According to anisotropic Eliashberg theory in PBEsol, LiTi2Mo (Fm-3m) has a Tc (aniso. Eliashberg) of 0.5 K.
According to anisotropic Eliashberg theory in PBEsol, intermetallic TaNb (Cmme) has a Tc (aniso. Eliashberg) of 11.3 K.
At the anisotropic Eliashberg theory in PBEsol level, intermetallic Sr2Cu2Ga (R-3m) shows a Tc (aniso. Eliashberg) of 0.1 K.
At the anisotropic Eliashberg theory in PBEsol level, La4Lu (Immm) shows a Tc (aniso. Eliashberg) of 8.4 K.